Calculated properties

1. C15 NdPt<sub>2</sub>(110) on top of orthorhombic CoGe<sub>2</sub>(201): r2SCAN+rVV10 interfacial work of separation 2.89 J/m², smallest cross-interface atomic separation 2.50 Å, V<sub>CPD</sub> -1.07 eV